First-principles data

Compound & Space group & Theory & Remark & Result \\
\hline
tetragonal Zr4TiZn5 & No. 123 & DFT (r2SCAN) & - & log moment slope with log volume 11.7; hydrostatic bulk modulus 113 GPa \\
tetragonal Sc2Mg2Ti & No. 139 & DFT (r2SCAN) & - & log moment slope with log volume 1.27; hydrostatic bulk modulus 53.5 GPa \\
monoclinic ZnFe2(AsO4)2(OH)2 & No. 14 & r²SCAN+U & - & log moment slope with log volume 0.06; hydrostatic bulk modulus 97.6 GPa \\
cubic VZn6 & No. 225 & DFT (r2SCAN) & - & log moment slope with log volume 1.48; hydrostatic bulk modulus 90.6 GPa \\
orthorhombic Sc5NbCo6 & No. 71 & DFT (r2SCAN) & - & log moment slope with log volume 1.77; hydrostatic bulk modulus 117 GPa \\
orthorhombic Ba2FeNi2N2 & No. 64 & DFT (r2SCAN) & - & log moment slope with log volume 0.82 \\
orthorhombic Co3Ga2Ge2 & No. 71 & DFT (r2SCAN) & - & log moment slope with log volume 2.03; hydrostatic bulk modulus 152 GPa \\
YHfCo2Zn & Imm2 & DFT (r2SCAN) & - & log moment slope with log volume 2.86; hydrostatic bulk modulus 116 GPa \\
tetragonal Fe2Pd3Ag & No. 123 & DFT (r2SCAN) & - & log moment slope with log volume 0.32; hydrostatic bulk modulus 158 GPa \\
trigonal Ti2Co3In & No. 164 & DFT (r2SCAN) & - & log moment slope with log volume 2.19; hydrostatic bulk modulus 158 GPa \\
tetragonal Ti3Ge2 & No. 127 & DFT (r2SCAN) & - & log moment slope with log volume 12.2; hydrostatic bulk modulus 135 GPa \\
HfCrIn5 & P4/mmm & DFT (r2SCAN) & - & log moment slope with log volume 0.78; hydrostatic bulk modulus 70.9 GPa \\
hexagonal LaCo6Sn4 & No. 187 & DFT (r2SCAN) & - & log moment slope with log volume 0.74; hydrostatic bulk modulus 99.5 GPa \\
hexagonal Zr6FeSb2 & No. 189 & DFT (r2SCAN) & - & log moment slope with log volume 2.32; hydrostatic bulk modulus 111 GPa \\
tetragonal YSc4In5 & No. 123 & DFT (r2SCAN) & - & log moment slope with log volume 0.25; hydrostatic bulk modulus 68.1 GPa \\
cubic PrNi4Cd & No. 216 & DFT (r2SCAN) & 4f moments left out & log moment slope with log volume 2.05; hydrostatic bulk modulus 133 GPa \\
orthorhombic La2PN4 & No. 62 & DFT (r2SCAN) & - & log moment slope with log volume 0.52; hydrostatic bulk modulus 111 GPa \\
SrFeAl4 & Pmma & DFT (r2SCAN) & - & log moment slope with log volume 1.21; hydrostatic bulk modulus 54.3 GPa \\
rhombohedral Co3Zn2 & No. 166 & DFT (r2SCAN) & - & log moment slope with log volume 0.61; hydrostatic bulk modulus 160 GPa \\
orthorhombic MnScInS4 & No. 74 & DFT (r2SCAN) & - & log moment slope with log volume 0.16; hydrostatic bulk modulus 76.5 GPa \\
Ca2Ni7InP3 & I-4m2 & DFT (r2SCAN) & - & log moment slope with log volume 3.57; hydrostatic bulk modulus 137 GPa \\
tetragonal NiIr3 & No. 123 & DFT (r2SCAN) & - & log moment slope with log volume 24.2; hydrostatic bulk modulus 318 GPa \\
tetragonal Ba3Mn2O6 & No. 139 & r²SCAN+U & - & log moment slope with log volume 0.32; hydrostatic bulk modulus 102 GPa \\
FePd2Cu2 & C2/m & DFT (r2SCAN) & - & log moment slope with log volume 0.28; hydrostatic bulk modulus 172 GPa \\
tetragonal CaTi2Bi2O & No. 123 & DFT (r2SCAN) & - & log moment slope with log volume 2.19; hydrostatic bulk modulus 68.4 GPa \\
orthorhombic Ba5Ti4MoO15 & No. 65 & r²SCAN+U & - & log moment slope with log volume 0.55; hydrostatic bulk modulus 179 GPa \\
YFe6Ga6 & Immm & DFT (r2SCAN) & - & log moment slope with log volume 1.19; hydrostatic bulk modulus 121 GPa \\
orthorhombic Ti5VGa6 & No. 71 & DFT (r2SCAN) & - & log moment slope with log volume 5.54; hydrostatic bulk modulus 123 GPa \\
Ti6In2N & P-3m1 & DFT (r2SCAN) & - & log moment slope with log volume 2.87; hydrostatic bulk modulus 118 GPa \\
hexagonal Tb5CuBi3 & No. 189 & r²SCAN+rVV10 & 4f moments left out & log moment slope with log volume 3.14; hydrostatic bulk modulus 68.1 GPa \\
Mn3FePt12 & P4/mmm & DFT (r2SCAN) & - & log moment slope with log volume 0.43; hydrostatic bulk modulus 232 GPa \\
orthorhombic Ta2CrSi6 & No. 21 & DFT (r2SCAN) & - & log moment slope with log volume 4.39; hydrostatic bulk modulus 177 GPa \\